Calculated properties

When CdB2O4 [C2/c] is calculated with r2SCAN+rVV10, the volume of the unit cell is 290.9 Å³ and the number of atoms in the cell is 28.
When dichromium pentoxide (Cr2O5) [No. 12] is calculated with r2SCAN+U, the volume of the unit cell (Z = 2) is 184.7 Å³.
When PtCaH2 [No. 166] is calculated with hybrid DFT (HSE06), the volume of the unit cell (hexagonal axes, Z = 3) is 174.7 Å³.
We ran DFT (r2SCAN) on NaSbO3 [Im-3] and found that its volume of the unit cell is 457.6 Å³ and its number of formula units Z is 8.
We ran DFT (PBE) on indium arsenide (InAs) and found that its volume of the unit cell (8 atoms) is 237.2 Å³.
We ran PET-OMat-S (machine-learned potential) on Pt2NiCo [No. 25] and found that its volume of the unit cell (12 atoms) is 160.5 Å³.
We ran r2SCAN+rVV10 on In3Ag4MgCa2 [No. 115] and found that its volume of the unit cell is 233.5 Å³ and its number of atoms in the cell is 10.
We ran DFT (r2SCAN) on BiAlAgY4Ca [No. 127] and found that its volume of the unit cell is 888.3 Å³ and its number of atoms in the cell is 32.
When Cu2ZrScSi4 [No. 99] is calculated with DFT (PBEsol), the volume of the unit cell is 121.2 Å³ and the number of atoms in the cell is 8.
When Zr2AlIn [I4/mmm] is calculated with r2SCAN+SOC, the volume of the unit cell (8 atoms) is 164.8 Å³.
We ran DFT (r2SCAN) on MnUBa2S6 [No. 225] and found that its volume of the unit cell (40 atoms) is 1000 Å³.
When K3Na3BiSb [Cm] is calculated with DFT (PBEsol), the volume of the unit cell (32 atoms) is 1145 Å³.
When Mo6B3C [No. 38] is calculated with DFT (r2SCAN), the volume of the unit cell (20 atoms) is 224.5 Å³.
When anatase-type tin dioxide is calculated with DFT (LDA), the volume of the unit cell (12 atoms) is 164.3 Å³.
When TiNH [No. 216] is calculated with MS2, the volume of the unit cell is 101.5 Å³ and the number of formula units Z is 4.
We ran hybrid DFT (HSE06) on copper(I) phosphide (Cu3P) [No. 221] and found that its volume of the unit cell (Z = 1) is 85.51 Å³.